DFT results

At the r2SCAN+U level, orthorhombic NH4MnF3 (space group Pnma) shows a ΔE_hull of 0.0 meV/atom and a volumetric mass density of 2.85 g/cm^3. Measurements on NH4MnF3 (cubic perovskite, Pm-3m) find a density of 2.829 g/cm³ (298 K, X-ray diffraction).
At the r²SCAN level, hexagonal FeMoN2 (space group P6_3/mmc) shows a ΔE_hull of 0.0 meV/atom, a cohesive energy (E_coh) of 5.37 eV atom⁻¹ and a volumetric mass density of 7.69 g/cm^3.
At the r2SCAN+rVV10 level, rhombohedral Ba8BiSb3Br4 (space group R-3m) shows a ΔE_hull of 34 meV/atom, a cohesive energy (E_coh) of 3.94 eV atom⁻¹, a volumetric mass density of 4.95 g/cm^3 and a ΔEf with SOC of -1.768 eV atom⁻¹.
According to r2SCAN+rVV10, monoclinic SrAcAlS4 (space group P2_1/m) has a ΔE_hull of 30 meV/atom, a cohesive energy (E_coh) of 5.22 eV atom⁻¹, a volumetric mass density of 4.43 g/cm^3 and a ΔEf with SOC of -2.103 eV atom⁻¹.
At the r2SCAN+U+rVV10 level, Tl2MnCl5 (space group Cm) shows a ΔE_hull of 81 meV/atom, a volumetric mass density of 4.69 g/cm^3 and a ΔEf with SOC of -1.164 eV atom⁻¹.
According to r2SCAN+rVV10, triclinic C15H14Cl2CuN6O2 (space group P-1) has a ΔE_hull of 392 meV/atom, a cohesive energy (E_coh) of 4.76 eV atom⁻¹ and a volumetric mass density of 1.76 g/cm^3.
At the r2SCAN+rVV10 level, tribasic lead sulfate (Pb4O2(SO4)(OH)2) shows a ΔE_hull of 0.0 meV/atom, a cohesive energy (E_coh) of 4.26 eV atom⁻¹, a volumetric mass density of 7.23 g/cm^3 and a ΔEf with SOC of -1.327 eV atom⁻¹. In experiments on it, the density is 6.9 g/cm³ (powder, given as specific gravity).
According to r²SCAN, tetragonal GaTaO4 (space group I4_1md) has a ΔE_hull of 40 meV/atom, a cohesive energy (E_coh) of 6.34 eV atom⁻¹, a volumetric mass density of 8.03 g/cm^3 and a ΔEf with SOC of -2.646 eV atom⁻¹.
At the r2SCAN+rVV10 level, trigonal KPbSbBr6 (space group P-31c) shows a ΔE_hull of 43 meV/atom, a cohesive energy (E_coh) of 2.81 eV atom⁻¹, a volumetric mass density of 4.25 g/cm^3 and a ΔEf with SOC of -1.025 eV atom⁻¹.
At the r2SCAN+rVV10 level, triclinic C12H12CoN2O6V2 (space group P-1) shows a ΔE_hull of 154 meV/atom, a cohesive energy (E_coh) of 5.23 eV atom⁻¹ and a volumetric mass density of 2.03 g/cm^3.
According to r2SCAN+U, triclinic KV4(P4O13)(PO4)(P2O7) (space group P-1) has a ΔE_hull of 0.0 meV/atom and a volumetric mass density of 3.17 g/cm^3.
At the r2SCAN+rVV10 level, Cu2Ga2Se7Cl8 (space group C2/c) shows a ΔE_hull of 0.0 meV/atom, a cohesive energy (E_coh) of 3.05 eV atom⁻¹ and a volumetric mass density of 3.56 g/cm^3.
At the r2SCAN+rVV10 level, monoclinic Rb2YNpS4 (space group P2/m) shows a ΔE_hull of 3 meV/atom, a cohesive energy (E_coh) of 4.95 eV atom⁻¹, a volumetric mass density of 4.66 g/cm^3 and a ΔEf with SOC of -2.026 eV atom⁻¹.
According to r2SCAN+rVV10, tetragonal Sr(OH)Cl·2H2O (space group P4/nmm) has a ΔE_hull of 2 meV/atom, a cohesive energy (E_coh) of 3.96 eV atom⁻¹ and a volumetric mass density of 2.82 g/cm^3.
According to r²SCAN, monoclinic Na2Ag3OsO6 (space group C2/m) has a ΔE_hull of 10 meV/atom, a cohesive energy (E_coh) of 3.97 eV atom⁻¹, a volumetric mass density of 6.44 g/cm^3 and a ΔEf with SOC of -0.973 eV atom⁻¹.
At the r2SCAN+rVV10 level, Li2PbGeTe4 (space group Cm) shows a ΔE_hull of 36 meV/atom, a cohesive energy (E_coh) of 3.10 eV atom⁻¹, a volumetric mass density of 5.55 g/cm^3 and a ΔEf with SOC of -0.524 eV atom⁻¹.
According to r2SCAN+rVV10, triclinic RbTcHCl6 (space group P1) has a ΔE_hull of 40 meV/atom, a cohesive energy (E_coh) of 3.23 eV atom⁻¹ and a volumetric mass density of 3.08 g/cm^3.
According to r2SCAN+rVV10, CsTlMgBr4 (space group P21/m) has a ΔE_hull of 49 meV/atom, a cohesive energy (E_coh) of 3.14 eV atom⁻¹, a volumetric mass density of 4.61 g/cm^3 and a ΔEf with SOC of -1.558 eV atom⁻¹.
According to r2SCAN+rVV10, C22H24CoN4O8 (space group P-1) has a ΔE_hull of 158 meV/atom, a cohesive energy (E_coh) of 4.98 eV atom⁻¹ and a volumetric mass density of 1.62 g/cm^3.
According to r2SCAN+rVV10, monoclinic InGeS3 (space group C2/m) has a ΔE_hull of 87 meV/atom, a cohesive energy (E_coh) of 3.67 eV atom⁻¹ and a volumetric mass density of 4.16 g/cm^3.
At the r2SCAN+U level, CaAc2CoO6 (space group P21/c) shows a ΔE_hull of 18 meV/atom, a volumetric mass density of 8.09 g/cm^3 and a ΔEf with SOC of -2.866 eV atom⁻¹.
According to r2SCAN+U+rVV10, monoclinic TlFe2PdCl8 (space group C2/m) has a ΔE_hull of 104 meV/atom, a volumetric mass density of 3.72 g/cm^3 and a ΔEf with SOC of -0.907 eV atom⁻¹.
At the r2SCAN+rVV10 level, monoclinic C8H2O3Cl2 (space group C2/c) shows a ΔE_hull of 218 meV/atom, a cohesive energy (E_coh) of 5.53 eV atom⁻¹ and a volumetric mass density of 1.95 g/cm^3.
At the r2SCAN+rVV10 level, C3H4AgN3 (space group Pna21) shows a ΔE_hull of 216 meV/atom, a cohesive energy (E_coh) of 4.53 eV atom⁻¹ and a volumetric mass density of 2.94 g/cm^3.